First-principles data

Task: estimate the PBEsol result for Co2NiPtGe2Si2 in P4mm (remark: doubtful).
Answer: electronic DOS in a window of about ±0.4 eV centered on the Fermi energy 0.511 states/eV per atom and degree of spin polarisation around EF -5.51 %

Q: What does PBEsol give for tetragonal TaMo in P4/mmm (3/3 superlattice)?
A: The electronic DOS in a window of about ±0.4 eV centered on the Fermi energy is 0.655 states/eV per atom, the direction-averaged Drude plasma frequency is 6.876 eV, the basal-plane Drude plasma energy ħω_p is 7.357 eV, the ωp ∥ c is 5.796 eV, the bulk resistivity × MFP, directional mean is 7.747 10⁻¹⁶ Ω m² and the ρ0λ within the basal plane is 6.776 10⁻¹⁶ Ω m².

Q: What does PBEsol give for Ge substituting for Si (next to 2 Si, 4 Ti and 3 Zr) in ZrTiSi2 in Pmn21 (6.25% Ge)?
A: The electronic DOS in a window of about ±0.4 eV centered on the Fermi energy is 0.365 states/eV per atom.

Task: estimate the PBE+D3(BJ)+SOC result for trigonal Ag2Cu4SnAu in P3m1 (1/1 superlattice).
Answer: electronic DOS in a window of about ±0.4 eV centered on the Fermi energy 0.317 states/eV per atom

Task: estimate the PBE result for tetragonal Mg3Ag13 in P4mm (remark: doubtful).
Answer: electronic DOS in a window of about ±0.4 eV centered on the Fermi energy 0.232 states/eV per atom

Task: estimate the LDA result for AlB2-type MgB2 in P6/mmm.
Answer: electronic DOS in a window of about ±0.4 eV centered on the Fermi energy 0.225 states/eV per atom

Q: What does r²SCAN give for orthorhombic TaNb2Co8Ni in Pmm2 (remark: doubtful)?
A: The electronic DOS in a window of about ±0.4 eV centered on the Fermi energy is 0.505 states/eV per atom and the degree of spin polarisation around EF is -70.05 %.

Q: What does PBE give for hexagonal NbCu5 in P6_322 (remark: doubtful: the average over energy may be far from the value at the Fermi level itself, and can even change the other way)?
A: The electronic DOS in a window of about ±0.4 eV centered on the Fermi energy is 0.624 states/eV per atom.

Task: estimate the PBE result for beta-NiGa.
Answer: electronic DOS in a window of about ±0.4 eV centered on the Fermi energy 0.478 states/eV per atom

Q: What does r²SCAN give for B1 YAs (remark: doubtful)?
A: The electronic DOS in a window of about ±0.4 eV centered on the Fermi energy is 0.074 states/eV per atom.

Q: What does PBEsol give for a neutral P vacancy (8-fold site) in WP2 in C2/m (36-atom cell)?
A: The electronic DOS in a window of about ±0.4 eV centered on the Fermi energy is 0.381 states/eV per atom.

Task: estimate the BLYP result for cubic V in Im-3m.
Answer: electronic DOS in a window of about ±0.4 eV centered on the Fermi energy 1.708 states/eV per atom